First-principles data

Task: estimate the r2SCAN meta-GGA result for Ir₃Mg (Imm2, #44).
Answer: shear elastic modulus 137 GPa and Young's modulus of elasticity 351 GPa

Q: What does r2SCAN meta-GGA give for GaCu₂Y₂ (Cmmm, #65)?
A: The shear elastic modulus is 28.6 GPa, the Young's modulus of elasticity is 76.4 GPa, the Poisson's ratio ν is 0.34, the ρ is 6.27 g/cm³, the hydrostatic bulk modulus is 76.6 GPa and the universal elastic anisotropy index is 1.7.

Task: estimate the r2SCAN meta-GGA result for Mg4TiRh5 (P4/mmm).
Answer: shear elastic modulus 71.2 GPa, Young's modulus of elasticity 183 GPa, Poisson's ratio ν 0.28, ρ 7.44 g/cm³, hydrostatic bulk modulus 141 GPa and universal elastic anisotropy index 0.08

Task: estimate the r2SCAN+rVV10 result for Bi₃Y₄ (I-43d, #220).
Answer: shear elastic modulus 31.0 GPa, Young's modulus of elasticity 80.1 GPa, Poisson's ratio ν 0.29, ρ 7.95 g/cm³, hydrostatic bulk modulus 64.0 GPa and universal elastic anisotropy index 0.28

Q: What does r2SCAN+U give for Sr2BiCrO6 (C2/m)?
A: The shear elastic modulus is 57.6 GPa, the Young's modulus of elasticity is 153 GPa, the Poisson's ratio ν is 0.33, the ρ is 6.78 g/cm³, the hydrostatic bulk modulus is 150 GPa and the universal elastic anisotropy index is 1.1.

Task: estimate the r2SCAN meta-GGA result for alpha-tantalum hemicarbide.
Answer: shear elastic modulus 149 GPa and Young's modulus of elasticity 378 GPa

Q: What does r2SCAN meta-GGA give for V₇Si (I4/mmm, #139)?
A: The shear elastic modulus is 55.3 GPa, the Young's modulus of elasticity is 152 GPa, the Poisson's ratio ν is 0.37, the ρ is 6.09 g/cm³, the hydrostatic bulk modulus is 198 GPa and the universal elastic anisotropy index is 0.08.

Q: What does r2SCAN meta-GGA give for Ti₄P₃S (P-3m1, #164)?
A: The shear elastic modulus is 100 GPa.

Q: What does r2SCAN meta-GGA give for Au₄Cu₂Pd₃ (C2/m, #12)?
A: The shear elastic modulus is 42.6 GPa, the Young's modulus of elasticity is 118 GPa, the Poisson's ratio ν is 0.38, the ρ is 14.8 g/cm³, the hydrostatic bulk modulus is 165 GPa and the universal elastic anisotropy index is 1.1.

Q: What does r2SCAN meta-GGA give for B20 rhenium monosilicide?
A: The shear elastic modulus is 99.3 GPa, the Young's modulus of elasticity is 265 GPa, the Poisson's ratio ν is 0.33, the ρ is 13.1 g/cm³, the hydrostatic bulk modulus is 266 GPa and the universal elastic anisotropy index is 2.0.
As measured, ReSi (P213) has a density of 13.1 g/cm³ (FeSi type (B20), X-ray).

Q: What does r2SCAN meta-GGA give for Rh₆CaSi₄ (P-6m2, #187)?
A: The shear elastic modulus is 93.2 GPa, the Young's modulus of elasticity is 243 GPa, the Poisson's ratio ν is 0.30, the ρ is 8.08 g/cm³, the hydrostatic bulk modulus is 206 GPa and the universal elastic anisotropy index is 0.18.

Task: estimate the r2SCAN meta-GGA result for Ag2GaAlO4 (I-4).
Answer: shear elastic modulus 21.2 GPa, Young's modulus of elasticity 60.0 GPa, Poisson's ratio ν 0.42, ρ 5.97 g/cm³, hydrostatic bulk modulus 118 GPa and universal elastic anisotropy index 0.64